Formula, Space group, Method, Result
AlBO3 (aluminum orthoborate), "C2/c, No. 15", HSE06, unit cell volume (40 atoms) 298.0 Å³
La2Ta3Si4, P21/c, r2SCAN, unit cell volume (Z = 2) 346.1 Å³
Cu2InGaS4, "I-4, No. 82", PET-OMAD-S+D3(BJ) (machine-learned potential), cell volume (16 atoms) 302.6 Å³
Al6O, "R-3m, No. 166", PBEsol, conventional cell volume (hexagonal axes) 900.3 Å³; number of formula units Z 6
PdTiS2, "C2/m, No. 12", r2SCAN+rVV10, volume of the conventional unit cell (48 atoms) 793.9 Å³
Cs2CuNbSe4, "Fddd, No. 70", PBE, cell volume 2281 Å³; number of atoms in the cell 64
Y2ZnPtO6, "P21/c, No. 14", r2SCAN, conventional cell volume (20 atoms) 231.8 Å³; volume per atom 11.59 Å³
LaPbO, "P4/nmm, No. 129", r2SCAN+rVV10, unit cell volume (Z = 2) 143.1 Å³
In4P3As, "Cm, No. 8", PET-OMAD-S (machine-learned potential), unit-cell volume 417.3 Å³; number of formula units Z 2
Na6ZnSn2, "C2/m, No. 12", PET-OMAD-S (machine-learned potential), conventional cell volume (Z = 2) 499.7 Å³
Hf4NbMo, "Cmmm, No. 65", PBEsol, volume of the conventional unit cell 235.7 Å³; number of atoms in the cell 12
BaHI (barium hydride iodide), "P4/nmm, No. 129", r2SCAN, unit-cell volume 175.7 Å³; number of atoms in the cell 6; volume per atom 29.28 Å³